* LiThPt [P4/nmm]: r2SCAN atomic volume 22 A^3/atom